Calculated properties

Calculations on monoclinic BiGeSe<sub>4</sub> in #14 with r2SCAN+rVV10 yield a volume of the unit cell (24 atoms) of 682.3 Å³.
With r2SCAN0, we obtain for triclinic Na<sub>6</sub>Mo<sub>10</sub>O<sub>33</sub> in #2 a conventional cell volume (Z = 1) of 664.0 Å³ and a volume per atom of 13.55 Å³.
Calculations on tetragonal Sc<sub>2</sub>TcNi in #123 with r²SCAN yield a cell volume V of 65.04 Å³ and a number of atoms in the cell of 4.
Calculations on rhombohedral ordered In<sub>0.5</sub>Ga<sub>0.5</sub>Se in #160 with PBEsol+D3(BJ) yield a cell volume (hexagonal axes, 12 atoms) of 301.0 Å³ and a volume per atom of 25.08 Å³.
Calculations on monoclinic W<sub>4</sub>GeC in #13 with PBEsol yield a volume of the conventional unit cell (12 atoms) of 181.9 Å³.
With r²SCAN, we obtain for rhombohedral Zr<sub>16</sub>Co<sub>2</sub>As<sub>17</sub> in #166 a volume of the unit cell (hexagonal axes, Z = 3) of 2077 Å³ and a volume per atom of 19.78 Å³.
With r²SCAN, we obtain for Ti2V4MoWC4 in Cm a cell volume V of 280.7 Å³ and a number of formula units Z of 2.
With r²SCAN, we obtain for CuAl2-type diiron boride a conventional cell volume (Z = 4) of 109.7 Å³.
With MACE-MPA-0 (machine-learned potential), we obtain for tetragonal MgLa<sub>2</sub>Zn in #123 a conventional cell volume of 115.4 Å³ and a number of formula units Z of 1.
Calculations on HgPb2Br4 in C2/m with vdW-DF3-opt2 yield a unit cell volume (14 atoms) of 513.7 Å³ and a volume per atom of 36.69 Å³.
Calculations on tetragonal TaW<sub>5</sub>Rh<sub>2</sub> in #115 with r²SCAN yield a conventional cell volume of 125.4 Å³ and a number of formula units Z of 1.
With r²SCAN, we obtain for ε-cobalt in #213 a unit cell volume (20 atoms) of 218.2 Å³.
With SevenNet-0 (machine-learned potential), we obtain for orthorhombic HfPbSiGeO<sub>8</sub> in #44 a cell volume of 266.0 Å³ and a number of atoms in the cell of 24.
With r²SCAN, we obtain for orthorhombic Li<sub>5</sub>AlO<sub>4</sub> (pentalithium aluminate) in #61 a unit cell volume of 729.6 Å³ and a number of atoms in the cell of 80.
Calculations on triclinic HfZrPdS<sub>6</sub> in #1 with PBEsol yield a unit cell volume of 181.2 Å³ and a number of formula units Z of 1.
Calculations on orthorhombic Al<sub>2</sub>ZrO<sub>5</sub> in #63 with r²SCAN yield a volume of the conventional unit cell of 356.7 Å³ and a number of formula units Z of 4.
With PBEsol, we obtain for Ag4InGa in Cmcm a unit cell volume of 420.6 Å³ and a number of formula units Z of 4.
Calculations on tetragonal LaZnAl in #129 with r²SCAN yield a unit cell volume (6 atoms) of 140.8 Å³.
With r²SCAN, we obtain for tetragonal SrCaNi<sub>2</sub>O<sub>4</sub> in #139 a conventional cell volume of 195.4 Å³, a number of atoms in the cell of 16 and a volume per atom of 12.21 Å³.
With MACE-MPA-0 (machine-learned potential), we obtain for monoclinic Sb<sub>4</sub>Se<sub>3</sub>Te<sub>3</sub> in #12 a volume of the conventional unit cell of 638.8 Å³, a number of formula units Z of 2 and a volume per atom of 31.94 Å³.
With r²SCAN, we obtain for rhombohedral Sc<sub>3</sub>TiO<sub>6</sub> in #148 a volume of the conventional unit cell (hexagonal axes) of 699.0 Å³ and a number of formula units Z of 6.
Calculations on orthorhombic BaCa<sub>5</sub>HfO<sub>8</sub> in #71 with r²SCAN yield a unit cell volume of 465.9 Å³ and a number of atoms in the cell of 30.
Calculations on tetragonal Mn<sub>2</sub>PtPd<sub>5</sub> in #123 with PET-OMat-S (machine-learned potential) yield a volume of the conventional unit cell (8 atoms) of 120.4 Å³.
Calculations on tetragonal Ba<sub>2</sub>ZrTiO<sub>6</sub> in #123 with PBEsol yield a volume of the unit cell of 135.4 Å³ and a number of formula units Z of 1.